Compound; Space group; Theory; Result
RbInPo; Cmcm; r²SCAN; "volume of the conventional unit cell 505.9 Å³; number of formula units Z 4"
La3YN4; Pm-3m; MS-B86bl; "volume of the conventional unit cell 141.9 Å³; number of atoms in the cell 8"
Sr2C3; I-43d; r²SCAN; volume of the conventional unit cell (Z = 8) 726.8 Å³
TaTiSi; P3m1; PET-OMAD-S (machine-learned potential); "volume of the conventional unit cell 48.75 Å³; number of atoms in the cell 3; volume per atom 16.25 Å³"